First-principles data

Q: What does DFT-r2SCAN give for LuScCu2Si2 [P-6m2] (2 + 2 superlattice)?
A: The volume per atom is 16.6 Å³ per atom.